NiRh4ZnIn2 in P4/mmm
functional: DFT-r2SCAN
magnetic moment per formula unit: 2.28 μB

FeWO4 in P-1
functional: DFT-PBEsol
remark: doubtful: it relaxed to a cell whose proportions differ from the given one's by over 8%; other calculations of this phase find no net moment
magnetic moment per formula unit: 4.00 μB

KMn3CuAs3 in P4/nmm
functional: DFT-r2SCAN
magnetic moment per formula unit: 0.00 μB

ScHfTi2As2 in #107
functional: DFT-r2SCAN
magnetic moment per formula unit: 0.00 μB

Mn2Ti3S8 in #12
functional: DFT-r2SCAN
magnetic moment per formula unit: 0.00 μB

CoRuAg16 in C2/m
functional: DFT-r2SCAN
remark: another spin order may be lower
magnetic moment per formula unit: 3.39 μB

Mg3SbP in #73
functional: r2SCAN+rVV10
magnetic moment per formula unit: 0.00 μB

PaMo4O12 in #139
functional: r2SCAN+U
magnetic moment per formula unit: 5.00 μB

YbVO4 in I41/amd
functional: PBE+U
magnetic moment per formula unit: 1.00 μB

MnFe2PtCo8 in #25
functional: DFT-PBEsol
remark: another spin order may be lower
magnetic moment per formula unit: 18.14 μB

MgPoO3 in #173
functional: DFT-r2SCAN
magnetic moment per formula unit: 0.00 μB

MgTi3Fe4 in #166
functional: WC
remark: another spin order may be lower
magnetic moment per formula unit: 1.61 μB

Mn3AlC in Pm-3m
functional: DFT-r2SCAN
magnetic moment per formula unit: 0.00 μB

PdSnS in P213
functional: DFT-r2SCAN
magnetic moment per formula unit: 0.00 μB

Sn2SiSe4 in #7
functional: DFT-r2SCAN
magnetic moment per formula unit: 0.00 μB

TaRuAs in #216
functional: DFT-r2SCAN
magnetic moment per formula unit: 0.00 μB

RhOCl in Pmmn
functional: r2SCAN+D4
magnetic moment per formula unit: 0.00 μB

basic copper iodate in #62
functional: DFT-r2SCAN
magnetic moment per formula unit: 0.00 μB

Cu2FeGaS4 in #5
functional: r2SCAN+rVV10
magnetic moment per formula unit: 0.00 μB

HfWOs in #63
functional: DFT-r2SCAN
magnetic moment per formula unit: 0.00 μB

Cs2KCrF6 in #225
functional: LDA+U
magnetic moment per formula unit: 3.0 μB

FePd8Ni2 in #12
functional: DFT-HSE06
magnetic moment per formula unit: 8.34 μB

LiSc3Mg3Si2 in #189
functional: DFT-PBE
magnetic moment per formula unit: 0.00 μB

NaTl4 in #164
functional: DFT-r2SCAN
magnetic moment per formula unit: 0.00 μB